First-principles data

| Crystal | Space group | Functional | L* value | a* value | CIELAB b* | Metric chroma C*ab |
|---|---|---|---|---|---|---|
| FeCo₂Al₃ | P4/mmm, No. 123 | r²SCAN | 76 | -1 | 7 | 7 |
| ZnIn | P6₃/mmc, No. 194 | r²SCAN | 94 | 0.00 | 1 | 1 |
| IrSb2 | Pnnm | r²SCAN | 70 | 2 | -5 | 6 |
| Ba2Sr2PdAu2 | C2/m | r²SCAN | 75 | -5 | 25 | 25 |
| Ca₂Ni₃Si₂ | Pmma, No. 51 | r²SCAN | 78 | 3 | 4 | 5 |
| V₁₂RuGe₃ | Pmmm, No. 47 | r²SCAN | 83 | 0.00 | 3 | 3 |
| Hf₂Ni₂Be₁₅ | R3̄m, No. 166 | r²SCAN | 80 | 2 | 8 | 9 |
| CaPt₂Si | P6₂22, No. 180 | r²SCAN | 71 | 1 | -5 | 5 |
| Pd6AuSn2 | C2/m | r²SCAN | 80 | 2 | 11 | 11 |
| CuPdIrS₄ | Imma, No. 74 | r²SCAN | 66 | 6 | -2 | 7 |
| Ti4Rh3Pd2 | C2/m | r²SCAN | 78 | 0.00 | -1 | 1 |
| SrCu₂ | P6/mmm, No. 191 | r²SCAN | 77 | -1 | 2 | 2 |
| La₂GaTe | P4/mmm, No. 123 | r2SCAN+rVV10 | 69 | -2 | 13 | 13 |
| SrNiSn3 | Pmn21 | r²SCAN | 83 | -1 | 4 | 4 |
| La₄Ni₂InGe₄ | C2/m, No. 12 | r²SCAN | 76 | 2 | 1 | 2 |
| Sr₂Ni₂In | C2/c, No. 15 | r²SCAN | 79 | 2 | 4 | 4 |
| La₃Ni₂In₄ | C2/m, No. 12 | r²SCAN | 79 | -2 | 2 | 3 |
| TiNbRu₂ | Fm3̄m, No. 225 | r²SCAN | 80 | 0.00 | -5 | 5 |
| MgIrCuZn | F4̄3m, No. 216 | r²SCAN | 84 | 0.00 | 9 | 9 |
| MgCu₂ | Fd3̄m, No. 227 | r²SCAN | 90 | -2 | 10 | 10 |
| Ag6Au5Zn | C2/m | r²SCAN | 96 | -10 | 30 | 32 |
| Pt₂Ag₆Au | C2/m, No. 12 | r²SCAN | 81 | 2 | 6 | 6 |
| HfNiPtAl | F4̄3m, No. 216 | r²SCAN | 69 | -6 | -1 | 6 |
| Mg2HfNb3N6 | C2/m | r²SCAN | 73 | 2 | 17 | 17 |
| Nb₄Au₂CN | P3̄m1, No. 164 | r²SCAN | 78 | 2 | -2 | 2 |
| ZrPt₂Cu | Pmmn, No. 59 | r²SCAN | 79 | 0.00 | 3 | 3 |
| Zr2Zn2Ga | C2/m | r²SCAN | 75 | 0.00 | 5 | 5 |
| MgNiSi | P4/nmm | r²SCAN | 71 | 3 | 9 | 9 |
| V6IrGa | Pm-3 | r²SCAN | 84 | -2 | 2 | 3 |
| Ti₃CoAl₃Si₂ | P6̄2m, No. 189 | r²SCAN | 77 | -1 | -1 | 1 |
| LaY₂Sb₃ | P3̄m1, No. 164 | r2SCAN+rVV10 | 68 | 1 | 1 | 1 |
| Y₅Se₆ | C2/m, No. 12 | r2SCAN+rVV10 | 33 | 27 | -17 | 32 |